First-principles data

Q: What does SCAN give for CsZn2I5 (C2)?
A: The unit cell volume (16 atoms) is 669.6 Å³.

Q: What does DFT (PBE) give for Cu3ZnSSe3 (Pm)?
A: The unit cell volume is 166.0 Å³ and the number of formula units Z is 1.

Task: estimate the MACE-MPA-0 (machine-learned potential) result for MgY2InO (P4/mmm).
Answer: unit cell volume 114.2 Å³ and number of formula units Z 1

Q: What does rev-vdW-DF2 give for YAlO3 (Pnma)?
A: The conventional cell volume (20 atoms) is 206.3 Å³.

Task: estimate the PET-OMAD-S (machine-learned potential) result for CdSe (P63/mmc).
Answer: unit cell volume (Z = 2) 90.62 Å³

Q: What does r2SCAN+rVV10 give for SrLu2Hf4S12 (P-31m)?
A: The unit cell volume is 463.4 Å³, the number of formula units Z is 1 and the volume per atom is 24.39 Å³.

Q: What does r2SCAN meta-GGA give for K2CdO2 (Ibam)?
A: The unit cell volume (Z = 4) is 386.0 Å³.

Task: estimate the DFT (PBEsol) result for Rh (Fm-3m).
Answer: unit-cell volume 53.97 Å³ and number of atoms in the cell 4

Task: estimate the DFT (PBE) result for InCuO (Cmme).
Answer: cell volume 224.8 Å³ and number of formula units Z 4

Task: estimate the SevenNet-0 (machine-learned potential) result for CsLaTi2O6 (C2/m).
Answer: conventional cell volume (20 atoms) 357.0 Å³

Q: What does r2SCAN+U give for Ni5O8 (R-3m)?
A: The volume of the conventional unit cell (hexagonal axes, Z = 3) is 399.8 Å³ and the volume per atom is 10.25 Å³.

Task: estimate the DFT (PBE) result for CoFe (R-3m).
Answer: conventional cell volume (hexagonal axes, 6 atoms) 68.09 Å³

Q: What does WC give for AuMg3 (P-6m2)?
A: The volume of the unit cell (Z = 1) is 81.69 Å³ and the volume per atom is 20.42 Å³.

Task: estimate the r2SCAN meta-GGA result for Rh2O3(II)-type diindium trioxide.
Answer: unit cell volume 246.8 Å³ and number of atoms in the cell 20

Task: estimate the DFT (PBEsol) result for YLu3Si4 (Cm).
Answer: unit-cell volume 316.7 Å³ and number of atoms in the cell 16

Task: estimate the r2SCAN+rVV10 result for Cd3Se2Br2 (Pmc21).
Answer: volume of the conventional unit cell (Z = 2) 435.5 Å³

Task: estimate the vdW-DF2 result for Co2MnFe (P4/mmm).
Answer: cell volume 49.51 Å³ and number of atoms in the cell 4

Q: What does r2SCAN meta-GGA give for NiRuO3(OH) (Cc)?
A: The unit cell volume (28 atoms) is 250.9 Å³ and the volume per atom is 8.960 Å³.

Q: What does r2SCAN meta-GGA give for NaBa4Bi3O11 (I4mm)?
A: The volume of the unit cell is 633.1 Å³, the number of atoms in the cell is 38 and the volume per atom is 16.66 Å³.

Q: What does MACE-MPA-0 (machine-learned potential) give for Mg3ZrAg4 (P4/mmm)?
A: The volume of the unit cell is 155.0 Å³ and the number of atoms in the cell is 8.

Task: estimate the r2SCAN meta-GGA result for TaAu2 (P63/mmc).
Answer: cell volume V (6 atoms) 105.3 Å³

Task: estimate the r2SCAN0 result for HgIn2Se4 (I-4).
Answer: unit cell volume 406.8 Å³ and number of atoms in the cell 14

Q: What does r2SCAN meta-GGA give for Hg3S2Se (P3m1)?
A: The unit cell volume (12 atoms) is 327.8 Å³.

Q: What does DFT (PBEsol) give for BaRh2Zn (R3m)?
A: The cell volume V (hexagonal axes) is 270.7 Å³ and the number of atoms in the cell is 12.

Task: estimate the DFT (PBEsol) result for Cd4Te3Se (P-43m).
Answer: unit cell volume (8 atoms) 261.2 Å³

Task: estimate the vdW-DF-cx result for Ti2CSn MAX phase (P63/mmc).
Answer: unit-cell volume 117.4 Å³ and number of formula units Z 2

Task: estimate the r2SCAN meta-GGA result for CuAl2Se4 (I-42m).
Answer: unit cell volume (Z = 2) 327.3 Å³

Q: What does r2SCAN+U give for AcCoRuO6 (P312)?
A: The cell volume (9 atoms) is 117.8 Å³.

Q: What does r2SCAN meta-GGA give for CrFeIr2 (Pmmm) (remark: doubtful: it relaxed to a cell whose proportions differ from the given one's by over 8%)?
A: The cell volume is 54.18 Å³ and the number of formula units Z is 1.

Task: estimate the DFT-LDA result for tetragonal PbTiO3 (P4mm).
Answer: volume of the conventional unit cell (Z = 1) 60.61 Å³ and volume per atom 12.12 Å³

Q: What does r2SCAN+U give for Pr2NiO4 (P42/ncm)?
A: The cell volume V (Z = 4) is 374.9 Å³.

Task: estimate the PET-OMAD-S (machine-learned potential) result for ZnTiBi2 (P3m1).
Answer: cell volume V (4 atoms) 109.4 Å³ and volume per atom 27.34 Å³